[r2SCAN meta-GGA] AgBaIn (space group C2/m, monoclinic): G = 12.4 GPa, E-modulus = 32.6 GPa, Poisson ratio = 0.31, D_calc = 6.53 g/cc, hydrostatic bulk modulus = 28.3 GPa, universal anisotropy = 1.8
[r2SCAN meta-GGA] GaSiZr (space group Cmcm, orthorhombic): G = 80.9 GPa, E-modulus = 198 GPa, Poisson ratio = 0.22, D_calc = 6.00 g/cc, hydrostatic bulk modulus = 116 GPa, universal anisotropy = 0.57
[r2SCAN+rVV10] Bi2HgO4 (space group P-1, triclinic): G = 20 GPa, E-modulus = 51 GPa
[r2SCAN meta-GGA] AgAu3Sr4 (space group Pmm2, orthorhombic): G = 17.9 GPa, E-modulus = 46.6 GPa, Poisson ratio = 0.30, D_calc = 7.27 g/cc, hydrostatic bulk modulus = 39.1 GPa, universal anisotropy = 0.21